compound  symmetry  functional  remark  result
potassium iodide K3I2  P-3m1, trigonal  PBE  -  net magnetic moment 0.00 μB per formula unit
Mg2GeS4  Fd-3m, cubic  r2SCAN+rVV10  -  magnetic moment 0.00 μB/formula unit
PdCrO2  R-3m  r2SCAN+D4  in its own antiferromagnetic order  net moment per formula unit 0.00 μB
SrBiSbO6  P312  r2SCAN+rVV10  -  total spin moment 0.00 μB per formula unit
Pd8Ge2Te  C2/m, monoclinic  r2SCAN  -  total magnetization 0.00 μB per formula unit
Mg-Co-Ni-Zn compound Mg2CoNi2Zn5  P4/mbm, tetragonal  r2SCAN  -  net magnetisation per formula unit 0.00 μ_B
SrSbSe2F  P4/nmm, tetragonal  vdW-DF-cx  -  magnetic moment 0.00 μB per formula unit
VW8In  P4/nmm  r2SCAN  -  net magnetisation per formula unit 0.00 μ_B
lithium strontium gallium nitride LiSrGaN2  C2/m, monoclinic  r2SCAN  -  magnetic moment 0.00 μB per formula unit
gold antimonide Au2Sb  P-3m1, trigonal  r2SCAN+rVV10  -  magnetic moment 0.00 μB/formula unit
Cs2RbCrF6  Fm-3m  r2SCAN  -  magnetic moment per formula unit 3.0 μB
vanadium oxide V6O13  Fmmm, orthorhombic  r2SCAN  -  net magnetisation per formula unit 0.00 μ_B
actinium palladium germanide AcPdGe  P-6m2, hexagonal  r2SCAN  -  magnetic moment 0.00 μB/formula unit
Hf6CN3  Pm, monoclinic  r2SCAN  -  magnetic moment 0.00 μB per formula unit
USbAs  P4/nmm, tetragonal  PBEsol  other calculations of this phase find no net moment  magnetic moment 1.41 μB/formula unit
CdHg2Cs2Se3S  C2/m, monoclinic  r2SCAN  -  total magnetic moment 0.00 μB per formula unit